DFT results

formula & space group & system & functional & remark & result & measured \\
\hline
MgFeO3 & Pnma & - & HSE06 & - & sizes of the largest moments within atomic spheres (Fe) 3.51 μB & - \\
MoSi₂(001) [I4/mmm] on a ScF₃(110) [Pm3̄m] substrate & - & - & r²SCAN+rVV10 & - & shortest distance across 1.63 Å; interface dipole -1.28 eV & - \\
Ni₁₈AlO₃₈ & P3̄ & double counting: following, bands: r2scan, kelvin: 600 & r²SCAN+DMFT at 600 K & - & magnetic ions' share of the states at the poorer edge of the gap by DMFT, taken as 0 if there is no gap or a wide band sets it 0.00 % & - \\
BTO & C222₁ & holes & HSE06 + spin-orbit coupling & - & Seebeck coefficient at 600 K (doping 1e+18 per cm³) 738 μV/K; Seebeck coefficient at 600 K (doping 1e+19 per cm³) 540 μV/K; Seebeck coefficient at 600 K (doping 1e+20 per cm³) 346 μV/K; Seebeck coefficient at 600 K (doping 1e+21 per cm³) 182 μV/K & - \\
Tl₂RuBrCl₅ & Fmm2 & - & r²SCAN+rVV10 & - & energy above hull 2 meV/atom; cohesive energy 3.16 eV/atom; density 5.48 g/cm³; formation energy with spin-orbit coupling -0.960 eV/atom & - \\
PdCoNiAuIn6 & Pm & - & PBEsol & - & volume 19 Å³/atom & - \\
SrNbO₃(010) [Pnma] on a SrTiO₃(100) [Pm3̄m] substrate & - & - & r²SCAN+rVV10 & - & shortest distance across 2.07 Å; interface dipole -1.57 eV & - \\
Ag₂CdSiSe₂S₂ & C2 & fluorine on the sulfur site (F_S) & r²SCAN with HSE06 band edges & - & transition level above valence band (+1/-1) 1.26 eV; transition level below conduction band (+1/-1) 0.46 eV & - \\
K₂NdErSe₄ & P2/m & - & r²SCAN+rVV10 & 4f levels left out & energy above hull 7 meV/atom; density 5.02 g/cm³ & - \\
Ti₂GaGe₃ & Amm2 & +2.4% biaxial strain in (001), no Poisson relaxation & r²SCAN & - & computed band gap 0.0 eV & - \\
PZO & Pnma & - & HSE06 & - & electronic permittivity 5.53; refractive index 2.35; birefringence 0.027; reflectance below the gap 0.163; electronic polarisability 10.1 Å³ per formula unit & PbZrO3 (Pbam): electronic permittivity = 4.8, refractive index = 2.16 (at 589 nm, least principal value) \\
InGa₂As₃ & Imm2 & - & PBEsol & - & shear modulus (Hill average) 35.89 GPa; Young's modulus (Hill average) 90.59 GPa; Poisson's ratio (Hill average) 0.262; Vickers hardness (empirical estimate) 5.419 GPa; longitudinal speed of sound in a polycrystal 4.528 km/s; transverse speed of sound in a polycrystal 2.571 km/s & - \\